Simulation summary

Task: estimate the DFT (r2SCAN) result for Co2NiIr3 (Cmmm).
Answer: Ni spin moment magnitude (with SOC) 0.64 μB and net spin moment with SOC 0.94 μB per formula unit

Q: What does DFT (r2SCAN) give for Cu2ZnTeO6 (C2/c)?
A: The Cu spin moment magnitude (with SOC) is 0.63 μB.